Task: estimate the r²SCAN result for AgPdSbO$_{4}$ (Imma).
Answer: elastic stiffness constant C$_{44}$ 59.1 GPa, elastic stiffness constant C$_{55}$ 6.9 GPa and elastic stiffness constant C$_{66}$ 11.5 GPa

Task: estimate the GGA-PBEsol result for Ru$_{8}$Cu (I4/mmm).
Answer: bulk modulus B$_{0}$ 310 GPa

Q: What does r2SCAN+rVV10 give for TlReCl$_{6}$ (R-3)?
A: The Drude plasma energy ħΩ_p is 1.10 eV, the rms Fermi velocity ⟨v_F²⟩^(1/2) is 1.41 ×10⁵ m/s, the figure of merit ρ$_{0λ}$ is 60.7 ×10⁻¹⁶ Ω m², the lowest Drude plasma frequency is 0.99 eV, the highest plasma frequency ω$_{p}$ in any direction is 1.28 eV and the ρ × λ (best axis) is 45.7 ×10⁻¹⁶ Ω m².

Task: estimate the r²SCAN result for a crystalline AgCu gate on amorphous HfO$_{2}$ (remark: a learned potential made the glass; this method failed its lab check).
Answer: effective metal work function 4.134 eV

Q: What does HSE06 give for NaCaLaBr$_{6}$ (P3)?
A: The calculated minimum direct band gap is 5.113 eV.

Task: estimate the r2SCAN + spin-orbit coupling result for SrMgCdCl$_{6}$ (P-31c).
Answer: spin splitting of the valence band 0.00 meV, spin-splitting coefficient α$_{VB}$ 0.00 eV Å, conduction band spin-splitting energy 0.00 meV and coefficient α of the linear-in-k spin splitting in the conduction band 0.00 eV Å

Task: estimate the r2SCAN + spin-orbit coupling result for electron transport in Ag$_{2}$As$_{3}$ (C2/m) (remark: The undoped crystal's own electrons and holes change the coefficient by 10 μV/K or more up to 10¹⁹ per cm³ at 600 K and up to 10¹⁹ at 900 K, and the second set's often at heavier doping and lower temperature too. Those values hang on the gap, and on giving electrons and holes the same relaxation time. r2SCAN usually makes a gap too narrow. HSE06 gives these bands a gap of 0.75 eV).
Answer: highest power factor normalised by the relaxation time at 300 K 9.8 ×10¹⁰ W/(m K² s), highest power factor normalised by the relaxation time at 600 K 31 ×10¹⁰ W/(m K² s) and highest power factor normalised by the relaxation time at 900 K 52 ×10¹⁰ W/(m K² s)

Task: estimate the r2SCAN+rVV10 result for I4/mmm Ba$_{2}$SnO$_{4}$ (001) on top of Pnma SrZrO$_{3}$ (010).
Answer: interfacial work of separation 2.57 J/m2, shortest interatomic distance across the interface 2.13 Å and interfacial dipole -1.87 eV

Task: estimate the GGA-PBEsol result for Ba$_{3}$OSe$_{2}$ (P-3m1).
Answer: average electron effective mass 0.43 m_0

Q: What does r2SCAN with HSE06 band edges give for Nb3Pt on 6H-SiC(000-1) (remark: this method failed its lab check)?
A: The electron injection barrier is 0.89 eV and the hole injection barrier is 2.02 eV.

Q: What does r²SCAN give for CdZn$_{3}$Se$_{4}$ (Amm2)?
A: The thermal expansion contribution to the band gap temperature coefficient at 300 K is -0.06 meV/K, the zero-point lattice expansion (ZPLE) contribution to the band gap ZPR is -13 meV and the implicit (lattice dilation) shift of E$_{g}$ at 300 K from its static-lattice value is -22 meV.

Q: What does r²SCAN give for Ac(SeO$_{3}$)Cl (Pnma)?
A: The Cl quadrupolar coupling magnitude is 6.00 MHz and the highest Cl NQR frequency is 3.07 MHz.

Q: What does PBEsol+DMFT give for Cr$_{4}$Ru$_{8}$BeSn$_{3}$ (Pm-3m) (remark: not the ground state)?
A: The largest local d moment surviving at long times in the paramagnet is 2.859 μB and the largest equal-time local magnetic moment of any d shell is 3.225 μB.

Task: estimate the r²SCAN result for SrAl2Si2O8 (P-3c1).
Answer: maximum polar-mode LO frequency ω$_{LO}$ 1270 cm-1

Q: What does r²SCAN give for MgCdV$_{2}$O$_{7}$ (C2) (remark: doubtful: two programs disagree under PBEsol)?
A: The isotropically averaged linear thermal expansion coefficient (TEC) at 300 K is 5.327 ppm/°C.

Task: estimate the r²SCAN result for RbB3O5 (P212121).
Answer: elastic stiffness constant C$_{44}$ 34.9 GPa, elastic stiffness constant C$_{55}$ 17.5 GPa and elastic stiffness constant C$_{66}$ 16.5 GPa

Task: estimate the r²SCAN result for Ti$_{3}$SiN$_{4}$ (Pm-3m).
Answer: d ln μ/d ln V of the magnetic moment μ 10.7 and inverse volume compressibility 248 GPa

Q: What does r2SCAN with HSE06 band edges give for a sulfur antisite on the indium site in Bi$_{3}$In$_{5}$S$_{12}$ (C2/m) (Wyckoff 2a (0, 0, 0), at the chemical potential limit that most favors the defect)?
A: The defect formation enthalpy with the Fermi energy at midgap is 1.25 eV.

Task: estimate the r²SCAN result for Ag3AsO4 (C2/c).
Answer: electron DOS mass m$_{de}$ 0.56 m_0, CB effective density of states at 300 K 1.1e+19 per cm³, E$_{CB2}$ − E$_{CB1}$ 2.19 eV, hole effective mass 2.0 m_0, density of states effective mass of holes 3.1 m_0 and hole effective density of states (Nv) at 300 K 1.4e+20 per cm³

Task: estimate the HSE06 + spin-orbit coupling result for AlSiTe (R-3m).
Answer: Seebeck coefficient S of the undoped material at 900 K 135 μV/K

Task: estimate the r²SCAN result for Pt$_{5}$Ge (C2/m) (remark: metallic, and in good metals electrons carry most of the heat).
Answer: bulk modulus divided by modulus of rigidity 8.39, longitudinal sound velocity 3.73 km/s, transverse sound velocity 1.20 km/s, average sound speed v$_{avg}$ 1.36 km/s, Debye temperature θ$_{D}$ 163 K and κ$_{L}$,min 0.55 W/(m K)

Q: What does r2SCAN+rVV10 give for La$_{6}$NiRu$_{2}$Cl$_{3}$ (C2/m)?
A: The average Bader volume of La is 24.9 Å3, the average Bader volume of Ni is 26.2 Å3, the average Bader volume of Ru is 29.8 Å3 and the average Bader volume of Cl is 30.3 Å3.

Task: estimate the r2SCAN+rVV10 result for Ba$_{2}$ZnP$_{2}$ (Ibam).
Answer: formation energy -1.11 eV per atom

Q: What does r²SCAN give for PdAu$_{2}$Sb$_{4}$ (C2/m)?
A: The hyperbolic bandwidth is 0.00 eV and the avg. Im ε$_{inter}$ for λ from 800 to 2500 nm is 55.